Calculated properties

crystal  functional  remark  unrelaxed work of separation [J/m²]  spacing [Å]  work function of the contact [eV]  change of vacuum level on adding the sheet [eV]
Ru(11-20)–monolayer Bi2Se3 interface  r²SCAN+rVV10  the sheet didn't stay whole  4.838  1.383  4.475  0.588
monolayer WS2 on In(101)  r²SCAN+rVV10  -  0.402  3.26  3.92  0.238
Pb(111)–monolayer MoTe2 interface  r²SCAN+rVV10  -  0.416  3.46  3.91  0.292
Sb(0001)–monolayer α-In2Se3 (octahedral In down) interface  r²SCAN+rVV10  -  0.306  3.32  4.08  -0.297
NbS2–monolayer WSSe (S side down) interface  r²SCAN+rVV10  -  0.322  3.214  6.297  -1.197
V(100)–monolayer PtTe2 interface  r²SCAN+rVV10  the sheet didn't stay whole  3.77  1.99  3.80  0.777
monolayer phosphorene on NiTe2  r²SCAN+rVV10  -  0.349  3.39  4.66  0.0501
monolayer α-In2Se3 (octahedral In down) on Mo(100)  r²SCAN+rVV10  the sheet didn't stay whole  4.935  1.753  3.939  0.947